Computed values

Nb₃SeI₃Cl₄ [P3m1, trigonal] | DD-r2SCANH with spin-orbit coupling | theoretical E_gap: 1.66 eV
Zn₅Cu₆Ge(001) surface [P2/m, monoclinic], 12.7-Å-thick slab | PBEsol | theoretical E_gap: 0.00 eV
Sr₂SiO₄ [I4/mmm, tetragonal] | B3PW91 | theoretical E_gap: 6.10 eV
AgSrAs [P6₃/mmc, hexagonal] | r²SCAN | theoretical E_gap: 0.10 eV
ScEuLi₂F₈ [I-4, tetragonal] | HSE06 | theoretical E_gap: 5.40 eV
stannite CdCu₂SiTe₄ [I-42m, tetragonal], [100] axis strained by -3%, remaining dimensions unchanged | r²SCAN | theoretical E_gap: 0.75 eV
AlCuOSe [P4/nmm, tetragonal] | r²SCAN | theoretical E_gap: 0.00 eV
CdI2-type FeI₂, cell and atomic positions from r²SCAN+U+rVV10 | G0W0 from r2SCAN | theoretical E_gap: 1.52 eV
Rb2K3TcO6 [C2/m] | HSE06 | theoretical E_gap: 2.84 eV
ZrHf₂CN [R3m, rhombohedral] | HISS | theoretical E_gap: 0.00 eV
BiAl7C32N16H32Br24 [C2] | DD-r2SCANH with spin-orbit coupling | theoretical E_gap: 4.16 eV
CdCoPu2O8 [Cmmm] | HSE06 | theoretical E_gap: 2.09 eV